Computed values

SevenNet-0 (machine-learned potential) run on blue gold (In2Au) finished: unit cell volume = 299.4 Å³, number of formula units Z = 4
LDA run on trigonal YCa2Te3 (P-3m1) finished: unit cell volume (Z = 1) = 173.6 Å³
r²SCAN run on NaAcN2H2 (C2/m) finished: unit cell volume = 324.7 Å³, number of formula units Z = 4, volume per atom = 13.53 Å³
BLYP run on monoclinic GeP (remark: it relaxed far from the starting structure) finished: unit cell volume (24 atoms) = 990.7 Å³, volume per atom = 41.28 Å³
GGA-PBEsol run on hexagonal AcKTe2 (P63/mmc) finished: unit cell volume (Z = 2) = 321.8 Å³
r²SCAN run on orthorhombic CdMg2Te2Se (Cmc21) finished: unit cell volume (24 atoms) = 763.3 Å³, volume per atom = 31.81 Å³
PET-OMAD-S+D3(BJ) (machine-learned potential) run on monoclinic CuP2 (P21/c) finished: unit cell volume = 179.9 Å³, number of atoms in the cell = 12, volume per atom = 14.99 Å³
SevenNet-0 (machine-learned potential) run on LiBiZr2O6 (P4/mmm) finished: unit cell volume (10 atoms) = 142.4 Å³, volume per atom = 14.24 Å³
PET-OMat-S (machine-learned potential) run on monoclinic Ga2InZnSr (C2) finished: unit cell volume = 232.3 Å³, number of atoms in the cell = 10, volume per atom = 23.23 Å³
LDA run on orthorhombic MgCaGe (Pnma) finished: unit cell volume = 262.7 Å³, number of atoms in the cell = 12
PET-OMat-S+D3(BJ) (machine-learned potential) run on CdHgTe2 (P3m1) finished: unit cell volume = 139.8 Å³, number of atoms in the cell = 4
LDA run on cubic Sn4Ge3C (P-43m) finished: unit cell volume = 194.1 Å³, number of formula units Z = 1, volume per atom = 24.26 Å³